Crystal, Space group, Case, Functional, Remark, Result
In7Te10, R32, (0001) plane strained biaxially by +0.75%, DFT (PBEsol), -, strain energy 0.389 meV/atom; avg. in-plane stress (+ = tension) 0.232 GPa
BaSr2Ti3O9, P-3m1, +1.6% [11-20] uniaxial strain, r2SCAN meta-GGA, -, strain energy 2.723 meV/atom; tension-positive uniaxial stress 4.673 GPa
Rh8Ge, I4/mmm, "+3% biaxial strain in the (110) plane, other dimensions held", r2SCAN meta-GGA, doubtful, strain energy 38.46 meV/atom
GeSi10C, P3m1, -0.75% biaxial strain in the (11-20) plane, GFN1-xTB (tight binding), -, strain energy 0.507 meV/atom; avg. in-plane stress (+ = tension) -0.953 GPa
Cs3TeO4F, P-43m, (111) plane strained biaxially by +1.5%, SevenNet-l3i5+D3(BJ) (machine-learned potential), -, strain energy 1.486 meV/atom; avg. in-plane stress (+ = tension) 0.575 GPa
B2 CoFe, -, (110) plane strained biaxially by +1.5%, EAM (force field), -, strain energy 5.356 meV/atom; avg. in-plane stress (+ = tension) 4.848 GPa
trirutile-type MgTa2O6, -, (001) plane strained biaxially by -1.5%, r2SCAN meta-GGA, -, strain energy 5.855 meV/atom; avg. in-plane stress (+ = tension) -5.574 GPa
BiAlB2O6, C2, strained +1.12% in shear between [100] and [010], SevenNet-l3i5 (machine-learned potential), doubtful: it relaxed to a cell whose proportions differ from the given one's by over 8%, strain energy 0.191 meV/atom; shear stress component 0.355 GPa
Mn5Fe, Cm, (100) plane strained biaxially by +1.6%, MEAM (force field), -, strain energy 2.643 meV/atom; avg. in-plane stress (+ = tension) 2.027 GPa
Hf2TaNbGe2, Immm, +3% shear strain between [001] and [010], PET-OMAD-S (machine-learned potential), -, strain energy 2.998 meV/atom; shear stress component 1.838 GPa
FeSi2, Fm-3m, "under biaxial strain of +1.5% in the (111) plane, other dimensions fixed", MACE-MPA-0 (machine-learned potential), -, strain energy 5.772 meV/atom; avg. in-plane stress (+ = tension) 4.571 GPa
Na2GeN2, I4/mmm, (100) plane strained biaxially by +0.75%, SOGGA, -, strain energy 0.576 meV/atom; avg. in-plane stress (+ = tension) 0.864 GPa
In8As3Sb5, C222, -0.8% [100] uniaxial strain, DFT (PBEsol), doubtful, strain energy 0.476 meV/atom
Al2AsSb, I-42d, (001) plane strained biaxially by -1.2%, PET-MAD-S 1.6 (machine-learned potential), -, strain energy 2.102 meV/atom; avg. in-plane stress (+ = tension) -1.089 GPa
α-GeSe, Pnma, (001) plane strained biaxially by +3%, r²SCAN+rVV10, -, strain energy 6.231 meV/atom; avg. in-plane stress (+ = tension) 1.328 GPa
CaCo2SiSb, I4mm, (001) plane strained biaxially by -2.4%, MACE-MPA-0 (machine-learned potential), -, strain energy 8.804 meV/atom; avg. in-plane stress (+ = tension) -3.568 GPa
SiO2, P6322, -0.8% [0001] uniaxial strain, rigid-ion Morse (force field), doubtful, strain energy 0.683 meV/atom; tension-positive uniaxial stress -1.603 GPa